DFT results

r2SCAN gives a neutral vacant Sn site (Va(Sn)) in Sn10Y11 in I4/mmm (site 8h at 0.37 0.37 0, Sn-rich) an E_form of 0.87 eV.